Computed values

HgZnMg$_2$SSe$_3$ [Pm] was studied in MACE-MPA-0 (machine-learned potential), where its cell volume (8 atoms) equals 209.8 Å³.

Within PET-MAD-S 1.6+D3(BJ) (machine-learned potential), W2SSe3 [P2/m] is found to have a cell volume (12 atoms) of 241.0 Å³.

Within PET-OMat-S (machine-learned potential), SnPt$_2$Ti$_2$Si [R3m] is found to have a cell volume (hexagonal axes) of 335.3 Å³, a number of formula units Z of 3 and a volume per atom of 18.63 Å³.

Within optB88-vdW, SnGeSc2Te5 [R3m] is found to have a cell volume (hexagonal axes, 27 atoms) of 855.2 Å³ and a volume per atom of 31.67 Å³.

L12 Al$_3$Ti [Pm$\bar{3}$m] was studied in r²SCAN, where its cell volume equals 62.12 Å³ and its number of atoms in the cell equals 4.

Within GGA-PBEsol, GaAl$_2$B$_2$P$_5$ [Cm] is found to have a cell volume (Z = 2) of 328.1 Å³.

Within r2SCAN+rVV10, Al3CO2 [P3] is found to have a cell volume (Z = 12) of 745.2 Å³ and a volume per atom of 10.35 Å³.

YZrIr2Ga [F222] was studied in r²SCAN, where its cell volume (20 atoms) equals 394.8 Å³ and its volume per atom equals 19.74 Å³.

Sc4Ge3 [I-43d] was studied in r2SCAN+rVV10, where its cell volume (28 atoms) equals 557.8 Å³.

Ga$_2$HgSe$_2$ [P$\bar{6}$m2] was studied in r2SCAN+rVV10, where its cell volume (5 atoms) equals 131.3 Å³.

Within r2SCAN+rVV10, PdIrNb$_2$ [P4/mmm] is found to have a cell volume (Z = 1) of 63.38 Å³.

Rb2KBiF6 [Fm-3m] was studied in PET-OMat-S (machine-learned potential), where its cell volume (40 atoms) equals 897.7 Å³.

ScAl2P3 [P-6m2] was studied in GGA-PBE, where its cell volume equals 102.9 Å³ and its number of atoms in the cell equals 6.

Within r2SCAN+U, PuCaF$_6$ [R$\bar{3}$m] is found to have a cell volume (hexagonal axes) of 515.5 Å³, a number of atoms in the cell of 24 and a volume per atom of 21.48 Å³.

Within GGA-PBEsol, BaSO3 [P21/m] is found to have a cell volume (10 atoms) of 159.6 Å³.

rock-salt InN [Fm-3m] was studied in r²SCAN, where its cell volume (Z = 4) equals 101.4 Å³.

Within GGA-PBE, ordered Hf$_{0.5}$Zr$_{0.5}$O$_2$ [P$\bar{4}$m2] is found to have a cell volume (6 atoms) of 68.52 Å³ and a volume per atom of 11.42 Å³.

Within r²SCAN, MoSb2O8 [P-1] is found to have a cell volume of 321.2 Å³, a number of formula units Z of 2 and a volume per atom of 14.60 Å³.

Within r2SCAN+U, CsV2O5 [P21/c] is found to have a cell volume (Z = 4) of 552.3 Å³ and a volume per atom of 17.26 Å³.

WGeSi [C2/c] was studied in GGA-PBEsol, where its cell volume equals 169.7 Å³ and its number of formula units Z equals 4.

Within r²SCAN, AuAlS2 [R-3m] is found to have a cell volume (hexagonal axes, Z = 3) of 232.0 Å³.

Ti$_2$PbBaO$_6$ [P4/mmm] was studied in MACE-MPA-0+D3(BJ) (machine-learned potential), where its cell volume equals 126.0 Å³ and its number of atoms in the cell equals 10.

SiGe$_8$C [R3m] was studied in r²SCAN, where its cell volume (hexagonal axes) equals 612.5 Å³ and its number of formula units Z equals 3.

L12 Cu$_3$Pd [Pm$\bar{3}$m] was studied in r2SCAN+rVV10, where its cell volume (4 atoms) equals 49.22 Å³.